First-principles data

tetragonal Ni3W (P4/mmm) | OFR2 | density of states within about 0.4 eV of the Fermi level 1.498 states/eV per atom
tetragonal GaAu2BaGe (P4/nmm) | r2SCAN meta-GGA | volume 23 Å³/atom
Sc2GaS4 (Fd-3m) | r2SCAN meta-GGA | elastic constant (C11) 121 GPa | elastic constant (C12) 52.9 GPa | elastic constant (C44) 37.3 GPa
orthorhombic CuPd2Ge (Cmcm) | r2SCAN meta-GGA | interband ε2 (3 eV) 11 | interband ε2 (5 eV) 6.7
orthorhombic La2CN3Cl (Cmmm) | r2SCAN meta-GGA | energy above hull 0.0 meV/atom | cohesive energy 6.05 eV/atom | density 4.77 g/cm³
cubic TaYBa2S6 (Fm-3m) | r2SCAN+rVV10 | highest NQR line (S) 0.685 MHz
α-iron(III) fluoride | r2SCAN+rVV10 | shear modulus 40 GPa | Young's modulus 85 GPa
CrNb2S6 (C2/m) | r2SCAN+rVV10 | resistivity times mean free path along worst axis 185 ×10⁻¹⁶ Ω m² | spin polarisation of current -48 %
Ti(10-10) (P63/mmc) deposited on BaTe2(100) (I4/mcm) | r2SCAN+rVV10 (remark: this method failed a lab check: work of separation) | work of separation 2.48 J/m²
monoclinic Ga8CuPd2 (C2/m) | r2SCAN meta-GGA | absorption of a small sphere in water (400 to 700 nm) 10 μm²/μm³ | absorption of a small sphere in water (700 to 1350 nm) 3.1 μm²/μm³
cubic calcium peroxide (Pa-3) | TPSS | theoretical smallest direct gap 3.735 eV
stannite-type CdCu2SiTe4 | r2SCAN+rVV10 | lattice thermal conductivity in its best direction at 300 K by the Boltzmann equation in r2SCAN 5.43 W/(m K)
Ba2CuIrO6 (I4/m), at 300 K | r2SCAN meta-GGA | lattice thermal conductivity within one 100 nm grain (a) 3.0 W/(m K) | lattice thermal conductivity within one 100 nm grain (b) 3.0 W/(m K) | lattice thermal conductivity within one 100 nm grain (c) 1.9 W/(m K)
monoclinic In2Sc2YN5 (Cm), (001)-plane biaxial strain: +4.5%, cell clamped out of plane | r2SCAN+D3(BJ) | theoretical smallest direct gap 1.691 eV
MgZn2(AsO4)2 (P21/c) | r2SCAN with HSE06 band edges (remark: only lower bounds) | n type limit below conduction band 0.61 eV
Mg4Au2In (R-3m) | r2SCAN meta-GGA | states at the Fermi level per eV per atom of its element (Au 5d) 0.047 | states at the Fermi level per eV per atom of its element (In 5s) 0.12 | states at the Fermi level per eV per atom of its element (In 5p) 0.45